DFT results

PET-OMAD-S+D3(BJ) (machine-learned potential) run on TlGaS2 (space group P-6m2) finished: volume of the unit cell (8 atoms) = 183.0 Å³
hybrid DFT (HSE06) run on Zn2GaPN4 (space group No. 82) finished: volume of the unit cell (16 atoms) = 169.9 Å³
r2SCAN+D3(BJ) run on Cd3Ga3Te2SeI3 (space group No. 157) finished: volume of the unit cell (Z = 1) = 388.0 Å³
SevenNet-l3i5 (machine-learned potential) run on VCrN2 (space group No. 123) finished: volume of the unit cell (4 atoms) = 35.23 Å³
DFT (r2SCAN) run on SrRhSn2 (space group No. 63) finished: volume of the unit cell = 391.5 Å³, number of formula units Z = 4, volume per atom = 24.47 Å³
r2SCAN+D4 run on LuBiTe3 (space group No. 160) finished: volume of the unit cell (hexagonal axes) = 510.1 Å³, number of formula units Z = 3
EAM (force field) run on Ta3WMo (space group No. 12) finished: volume of the unit cell = 340.5 Å³, number of formula units Z = 4
mBEEF run on ScCd2BiO6 (space group No. 146) finished: volume of the unit cell (hexagonal axes, Z = 3) = 397.1 Å³, volume per atom = 13.24 Å³
r2SCAN+rVV10 run on Rb2K2O(O2) (space group C2/m) finished: volume of the unit cell = 304.8 Å³, number of formula units Z = 2
r2SCAN+rVV10 run on C18H5 (space group P2/m) finished: volume of the unit cell = 401.1 Å³, number of atoms in the cell = 46
PET-OMat-S (machine-learned potential) run on Sr2STe (space group R-3m) finished: volume of the unit cell (hexagonal axes, 12 atoms) = 391.5 Å³
hybrid DFT (HSE06) run on SrLaF5 (space group No. 15) finished: volume of the unit cell = 430.2 Å³, number of formula units Z = 4, volume per atom = 15.37 Å³
PET-OMat-S (machine-learned potential) run on CoPtFe (space group No. 107) finished: volume of the unit cell (6 atoms) = 77.88 Å³
SevenNet-0 (machine-learned potential) run on Al4N2PSb (space group No. 6) finished: volume of the unit cell (8 atoms) = 131.9 Å³, volume per atom = 16.49 Å³
rVV10 run on ScBiSb2Se2Te4 (space group Pm) finished: volume of the unit cell = 319.1 Å³, number of atoms in the cell = 10, volume per atom = 31.91 Å³
ADP (force field) run on alpha-zirconium (space group No. 194) finished: volume of the unit cell (2 atoms) = 46.30 Å³
DFT (r2SCAN) run on RaBa2ScS4F (space group No. 140) finished: volume of the unit cell (36 atoms) = 997.2 Å³, volume per atom = 27.70 Å³
DFT (r2SCAN) run on WPt7 (space group No. 139) finished: volume of the unit cell = 245.9 Å³, number of atoms in the cell = 16, volume per atom = 15.37 Å³
DFT-PBEsol run on marcasite-type OsP2 (space group Pnnm) finished: volume of the unit cell (Z = 2) = 87.58 Å³
PBEsol+D3(BJ) run on Ca2MgPbGe2 (space group No. 115) finished: volume of the unit cell = 155.0 Å³, number of formula units Z = 1, volume per atom = 25.84 Å³
DFT-PBEsol run on SrCa2Ga2As4 (space group C2/m) finished: volume of the unit cell = 460.5 Å³, number of atoms in the cell = 18
r2SCAN-L run on BaVF6 (space group No. 166) finished: volume of the unit cell (hexagonal axes, 24 atoms) = 334.9 Å³
SevenNet-l3i5 (machine-learned potential) run on Li2MgNb2O7 (space group No. 139) finished: volume of the unit cell (Z = 2) = 289.2 Å³
PBEsol+D3(BJ) run on NaCl-type magnesium telluride finished: volume of the unit cell = 196.8 Å³, number of atoms in the cell = 8, volume per atom = 24.60 Å³